Computed values

r²SCAN+D3(BJ) gives a neutral In vacancy in In3Al3PAs5 (R3) (24-atom cell) a highest spin magnetic moment among all atomic sites of 0.412 μ_B.
r²SCAN+rVV10 gives monoclinic C$_{12}$H$_8$Cl$_2$N$_4$Pd (P2$_1$/c) a hole effective mass at 7° from the a axis of 1.6 m_0 and a m$_h$* (7° from c*) of 8.7 m_0.
r2SCAN predicts that monoclinic ZrCoP (P2$_1$/m) has a free-carrier plasma energy without interband screening of 1.87 eV, a minimum unscreened plasma energy over polarizations of 1.44 eV, an energy of the lowest-lying plasmon of 20.45 eV, a total solar absorptance of an opaque surface of 47 %, a luminous transmittance T$_{lum}$ for a 10 nm thin film of 21 % and a hyperbolic window width of 0.00 eV.
PBEsol predicts that monoclinic HfIn$_5$Pt$_4$ (C2/m) has a polycrystalline longitudinal sound velocity of 3.900 km/s, an isotropic aggregate V$_S$ of 1.907 km/s and a Θ$_D$ (elastic) of 235.3 K.
r2SCAN gives the 151Eu Mössbauer spectrum of Eu2Mg3H10 (C2/m) a ⟨δ⟩ relative to EuF$_3$ of -12.9 mm/s.
r2SCAN gives orthorhombic LaMn$_8$P$_5$ (Pmmn) a magnetic moment per atom of 0.15 μ_B/atom.
r²SCAN+rVV10 gives amorphous Al48Y31Si21 oxide (remark: a learned potential made the glass) a density (d) of 3.652 g cm⁻³, a Young's modulus of 102 GPa, an average cation coordination number of 4.93, an average bond length d$_{avg}$ of 1.973 Å and an energy of formation from the elements of -3.37 eV/atom.
r2SCAN predicts that rhombohedral HgGa$_4$P$_4$Se (R3m) has a stiffness matrix element C$_{11}$ of 144 GPa, a stiffness matrix element C$_{12}$ of 43.9 GPa, a stiffness matrix element C$_{13}$ of 40.7 GPa, a stiffness matrix element C$_{33}$ of 176 GPa, a stiffness matrix element C$_{44}$ of 35.3 GPa and a stiffness matrix element C$_{14}$ of -12.0 GPa.